Simulation summary

[r²SCAN] orthorhombic Co2NiAs (Cmcm, #63) (remark: the magnetic order is undecided): largest atomic moment = 1.81 μB, magnetisation = 0.80 T, size of the spin polarisation at Fermi level = 38 %, lead of parallel spins over the best other order = 0.0 meV per magnetic atom
[r²SCAN] orthorhombic U3Co2Si7 (Cmmm, #65): largest atomic moment = 2.16 μB, magnetisation = 0.00 T, size of the spin polarisation at Fermi level = 0.00 %, lead of parallel spins over the best other order = -47 meV per magnetic atom
[r²SCAN] orthorhombic NbNiAl (Imma, #74): largest atomic moment = 0.34 μB, magnetisation = 0.00 T, size of the spin polarisation at Fermi level = 0.00 %, lead of parallel spins over the best other order = -4 meV per magnetic atom
[r²SCAN] tetragonal Pb8Fe2O11 (P4/nnc, #126): largest atomic moment = 3.65 μB, magnetisation = 0.00 T, lead of parallel spins over the best other order = -149 meV per magnetic atom